DFT results

1. InGa3Sb4 (space group P-43m): HSE06+D3 computed band gap 0.72 eV; vs measured: Ga0.75In0.25Sb (alloy, F-43m): band gap 0.5 eV (polycrystal, 300 K, electrical and optical)